Task: estimate the r2SCAN+rVV10 with HSE06 band edges result for vanadium at the Cu position in GaInCuAgTe4 (I-4, No. 82) (in the growth that favours it most).
Answer: formation energy in the +2 charge state with the Fermi level at the valence band maximum 0.57 eV, formation energy in the +1 charge state with the Fermi level at the valence band maximum 0.71 eV, formation energy in the 0 charge state with the Fermi level at the valence band maximum 1.76 eV and formation energy in the -1 charge state with the Fermi level at the valence band maximum 3.29 eV

Q: What does r2SCAN with HSE06 band edges give for Cl on O's site in Y3ScO6 (Cmc21) (site 8b at 0.16 0.01 0.27, in the growth that favours it most) (remark: further charges may be stable)?
A: The formation energy in the +1 charge state with the Fermi level at the valence band maximum is -2.54 eV and the formation energy in the 0 charge state with the Fermi level at the valence band maximum is 2.08 eV.